DFT results

With PET-OMat-S (machine-learned potential), we obtain for α-LiGaO2 (R-3m) a unit cell volume (hexagonal axes) of 110.0 Å³ and a number of atoms in the cell of 12.
With PBEsol, we obtain for trigonal In2B4P3Sb3 (No. 156) a unit cell volume (12 atoms) of 221.6 Å³.
With rev-vdW-DF2, we obtain for orthorhombic ordered GeS0.5Te0.5 (No. 26) a unit cell volume of 197.4 Å³, a number of atoms in the cell of 8 and a volume per atom of 24.68 Å³.
With PBEsol, we obtain for ZrTiGe (P-62m) a unit cell volume (9 atoms) of 163.5 Å³.
Calculations on monoclinic Pb2CdS2Se (No. 8) with r2SCAN yield a unit cell volume (12 atoms) of 323.2 Å³.
With r²SCAN+D3(BJ), we obtain for rhombohedral Sr2RhZn (No. 160) a unit cell volume (hexagonal axes, 12 atoms) of 379.8 Å³ and a volume per atom of 31.65 Å³.
Calculations on monoclinic Rb3PbNb4(PO4)8 (No. 8) with HSE06 yield a unit cell volume of 1543 Å³ and a number of atoms in the cell of 96.
Calculations on Cs3MnBr5 (I4/mcm) with r²SCAN+U+rVV10 yield a unit cell volume (Z = 4) of 1383 Å³.
Calculations on monoclinic ordered Rb0.4Na0.6Br (No. 12) with PET-OMat-S+D3(BJ) (machine-learned potential) yield a unit cell volume of 639.6 Å³, a number of atoms in the cell of 20 and a volume per atom of 31.98 Å³.
Calculations on orthorhombic Sn2TiTaO6 (No. 25) with optB88-vdW yield a unit cell volume of 131.2 Å³ and a number of formula units Z of 1.
Calculations on tetragonal Fe8Co2SnSi (No. 139) with PBEsol yield a unit cell volume of 275.9 Å³ and a number of formula units Z of 2.
Calculations on rhombohedral Mg3RhO6 (No. 148) with r2SCAN yield a unit cell volume (hexagonal axes) of 635.6 Å³, a number of formula units Z of 6 and a volume per atom of 10.59 Å³.
Calculations on rhombohedral K3Ag3SbAs (No. 160) with PET-OMat-S (machine-learned potential) yield a unit cell volume (hexagonal axes, 24 atoms) of 736.6 Å³.
With r2SCAN, we obtain for orthorhombic Sc2TiO5 (No. 63) a unit cell volume (32 atoms) of 399.6 Å³.
Calculations on orthorhombic Fe2Ru3CoAl6 (No. 38) with PET-OMat-S (machine-learned potential) yield a unit cell volume of 307.3 Å³ and a number of formula units Z of 2.
With PBE, we obtain for tetragonal BaO2 (I4/mmm) a unit cell volume of 101.9 Å³ and a number of formula units Z of 2.
Calculations on tetragonal Mg3MnTe4 (No. 115) with r²SCANh yield a unit cell volume of 265.7 Å³, a number of atoms in the cell of 8 and a volume per atom of 33.21 Å³.
Calculations on tetragonal Ru2Ge3 with BLYP yield a unit cell volume (Z = 4) of 332.2 Å³.
With r²SCAN+U, we obtain for cubic Cs2MnF6 (No. 225) a unit cell volume of 715.7 Å³ and a number of formula units Z of 4.
Calculations on tetragonal CaYNO (No. 123) with HSE06 yield a unit cell volume (4 atoms) of 56.90 Å³.
Calculations on cubic Pb4Te3Se (No. 221) with LDA yield a unit cell volume of 246.7 Å³, a number of formula units Z of 1 and a volume per atom of 30.83 Å³.
With r²SCAN+U, we obtain for rhombohedral CrRuCl6 (No. 146) a unit cell volume (hexagonal axes) of 567.6 Å³ and a number of formula units Z of 3.
Calculations on monoclinic In3GaAlN5 (No. 8) with PBE0 yield a unit cell volume of 268.8 Å³, a number of formula units Z of 2 and a volume per atom of 13.44 Å³.
With r²SCAN+U, we obtain for Na2Cr2TiO6 (Cm) a unit cell volume (Z = 2) of 248.2 Å³.